PtAg3 (P4/mmm) / DFT-PBEsol / unit-cell volume (4 atoms) 64.42 Å³
LaO (Fm-3m) / DFT-PBEsol / unit-cell volume (Z = 4) 132.0 Å³ / volume per atom 16.50 Å³
BaAuZn2 (R-3m) / vdW-DF-cx / unit-cell volume (hexagonal axes, Z = 3) 288.1 Å³
Sr3CeTh2N6 (C2/m) / DFT (r2SCAN) / unit-cell volume (Z = 2) 429.8 Å³
SrAuScTe3 (Cmcm) / r2SCAN+rVV10 / unit-cell volume (Z = 4) 684.7 Å³
TlIn7Te4Se16 (I-4) / r2SCAN+rVV10 / unit-cell volume (Z = 2) 1600 Å³
C7H7NO3Se (P-1) / r2SCAN+rVV10 / unit-cell volume 373.5 Å³ / number of formula units Z 2
Sr2Rh3ZnSb4 (P-4m2) / DFT (r2SCAN) / unit-cell volume 225.9 Å³ / number of formula units Z 1 / volume per atom 22.59 Å³
SnGeTa2O6 (C2) / DFT-PBEsol / unit-cell volume 322.4 Å³ / number of formula units Z 2
BeSeO (P213) / DFT-PBEsol / unit-cell volume (Z = 4) 134.4 Å³
CaF2 (Fm-3m) / r2SCAN+rVV10 / unit-cell volume (Z = 4) 160.1 Å³
MgBeSn2As4 (I-4) / DFT (r2SCAN) / unit-cell volume (16 atoms) 397.0 Å³
MgScPdNi (F-43m) / DFT (r2SCAN) / unit-cell volume 253.2 Å³ / number of formula units Z 4 / volume per atom 15.82 Å³
MnSn2 (I4/mcm) / vdW-DF2 / unit-cell volume (Z = 4) 285.8 Å³ / volume per atom 23.82 Å³
RhPt (R-3m) / SevenNet-l3i5 (machine-learned potential) / unit-cell volume (hexagonal axes) 89.97 Å³ / number of atoms in the cell 6
YAgAu2 (P4/mmm) / PET-OMAD-S (machine-learned potential) / unit-cell volume (Z = 1) 78.46 Å³ / volume per atom 19.62 Å³
Zr3Si3N8 (R-3m) / MACE-MPA-0 (machine-learned potential) / unit-cell volume (hexagonal axes, 42 atoms) 470.5 Å³ / volume per atom 11.20 Å³
rocksalt NbC (Fm-3m) / DFT-PBEsol / unit-cell volume 88.01 Å³ / number of atoms in the cell 8
Ti2Nb2In (I4/mmm) / DFT (r2SCAN) / unit-cell volume (Z = 2) 182.7 Å³
Sr2PbO4 (Pbam) / DFT (r2SCAN) / unit-cell volume (14 atoms) 219.5 Å³ / volume per atom 15.68 Å³
TiCu3S4 (P-43m) / MACE-MPA-0 (machine-learned potential) / unit-cell volume (Z = 1) 164.9 Å³
ZnSnN2 (R3m) / DFT-PBE / unit-cell volume (hexagonal axes, 12 atoms) 168.9 Å³ / volume per atom 14.08 Å³
Sr2MgAu3Sb4 (P-4m2) / r2SCAN+rVV10 / unit-cell volume (10 atoms) 259.9 Å³
BaSm2PdO5 (P4/mbm) / DFT (r2SCAN) / unit-cell volume (Z = 2) 261.9 Å³
Li6TlSbO6 (R-3m) / DFT (r2SCAN) / unit-cell volume (hexagonal axes, 42 atoms) 428.0 Å³
Ba4Ga4SnSe12 (P-421c) / MS2 / unit-cell volume (42 atoms) 1234 Å³
Zn(NH2)F (Pmm2) / DFT (r2SCAN) / unit-cell volume (5 atoms) 47.05 Å³ / volume per atom 9.410 Å³
MgHfBi2 (R-3m) / r2SCAN+rVV10 / unit-cell volume (hexagonal axes, Z = 3) 325.1 Å³
InBNAs (P3m1) / DFT (r2SCAN) / unit-cell volume (Z = 1) 59.81 Å³ / volume per atom 14.95 Å³
WTaCSi (R3m) / DFT-PBEsol / unit-cell volume (hexagonal axes, 12 atoms) 159.9 Å³ / volume per atom 13.32 Å³
antifluorite Li2Te / rSCAN / unit-cell volume (Z = 4) 278.7 Å³
Tl3TaS2Se2 (Fmm2) / MACE-MPA-0 (machine-learned potential) / unit-cell volume (Z = 4) 981.8 Å³